tetragonal Rb2Hg2SnI4 (space group I4/mmm); r²SCAN+rVV10; reflection dip wavelength λ_dip 720 nm; dip reflectivity R_dip 21 %
HfPd6Sn (space group P4/mmm); r2SCAN; reflection dip wavelength λ_dip 610 nm; dip reflectivity R_dip 56 %
hexagonal BaCa2Ga2Al3 (space group P63/mmc); r2SCAN; reflection dip wavelength λ_dip 690 nm; dip reflectivity R_dip 51 %
Mg3Ni2Si3 (space group Cmcm); r2SCAN; reflection dip wavelength λ_dip 480 nm; dip reflectivity R_dip 46 %
cubic NiZnSn (space group F-43m); r2SCAN; reflection dip wavelength λ_dip 520 nm; dip reflectivity R_dip 43 %
tetragonal ordered SrMg0.5Zn1.5Ge2 (space group P-4m2); r2SCAN; reflection dip wavelength λ_dip 630 nm; dip reflectivity R_dip 42 %
tetragonal Sr2PtZn3Ge4 (space group P-4m2); r2SCAN; reflection dip wavelength λ_dip 540 nm; dip reflectivity R_dip 43 %
rhombohedral YPd2Al (space group R-3m); r2SCAN; reflection dip wavelength λ_dip 400 nm; dip reflectivity R_dip 36 %